With r2SCAN+rVV10 with HSE06 band edges, we obtain for As on P's site in In8As7P (F-43m) (in the growth that favours it most) an E_form at the VBM (q = 0) of -0.05 eV.

With r2SCAN with HSE06 band edges, we obtain for an oxygen interstitial in ZnCdO2 (Pna2_1, no. 33) (at the allowed chemical potentials that minimize its formation energy) an E_form at the VBM (q = +1) of 1.96 eV, an E_form at the VBM (q = 0) of 2.72 eV, an E_form at the VBM (q = -1) of 4.73 eV and an E_form at the VBM (q = -2) of 6.58 eV.

Calculations on tin replacing antimony in PtFeTi2Sb2 (I-42d, no. 122) (at the allowed chemical potentials that minimize its formation energy) with r2SCAN with HSE06 band edges yield an E_form at the VBM (q = 0) of 0.72 eV and an E_form at the VBM (q = -1) of 0.90 eV.

With r2SCAN+rVV10 with HSE06 band edges, we obtain for interstitial H in Sr2Ge2Se5 (P21/c) (in the growth that favours it most) (remark: further charges may be stable) an E_form at the VBM (q = +1) of 0.20 eV and an E_form at the VBM (q = -1) of 3.39 eV.

With r2SCAN with HSE06 band edges, we obtain for oxygen replacing nitrogen in AlN (P4_2/mnm, no. 136) (at the allowed chemical potentials that minimize its formation energy) (remark: further charges may be stable) an E_form at the VBM (q = +1) of -2.77 eV and an E_form at the VBM (q = -1) of 6.85 eV.

With r2SCAN with HSE06 band edges, we obtain for lanthanum replacing calcium in tilasite (CaMgAsO4F) (at the allowed chemical potentials that minimize its formation energy) an E_form at the VBM (q = +1) of -3.50 eV and an E_form at the VBM (q = -1) of 6.77 eV.

With r2SCAN with HSE06 band edges, we obtain for the tantalum vacancy in NbTa3Li4O12 (R3, no. 146) (Wyckoff site 3a, (x, y, z) = (0, 0, 0.39), atomic chemical potentials minimizing the defect formation energy) an E_form at the VBM (q = -5) of 18.24 eV.

With r2SCAN with HSE06 band edges, we obtain for thulium replacing zinc in Rh2ZnSe4 (Fd-3m, no. 227) (at the allowed chemical potentials that minimize its formation energy) (remark: further charges may be stable) an E_form at the VBM (q = +1) of 1.00 eV and an E_form at the VBM (q = 0) of 2.32 eV.

With r2SCAN with HSE06 band edges, we obtain for magnesium replacing beryllium in BeCN2 (I-42d, no. 122) (chemical potentials set by the host's decomposition products) (remark: further charges may be stable) an E_form at the VBM (q = 0) of 0.67 eV.

With r2SCAN with HSE06 band edges, we obtain for a fluorine interstitial in tetragonal LaOF (at the allowed chemical potentials that minimize its formation energy) (remark: further charges may be stable) an E_form at the VBM (q = 0) of 2.02 eV and an E_form at the VBM (q = -1) of 3.13 eV.

With r2SCAN with HSE06 band edges, we obtain for an oxygen interstitial in Al2Si2O7 (C2/c, no. 15) (at the allowed chemical potentials that minimize its formation energy) an E_form at the VBM (q = +1) of 1.53 eV, an E_form at the VBM (q = 0) of 3.24 eV, an E_form at the VBM (q = -1) of 6.31 eV and an E_form at the VBM (q = -2) of 10.22 eV.

With r2SCAN with HSE06 band edges, we obtain for interstitial V in GaVO4 (C2/m) (in the growth that favours it most) (remark: further charges may be stable) an E_form at the VBM (q = +3) of -4.13 eV, an E_form at the VBM (q = +1) of 0.85 eV, an E_form at the VBM (q = 0) of 3.69 eV and an E_form at the VBM (q = -1) of 6.75 eV.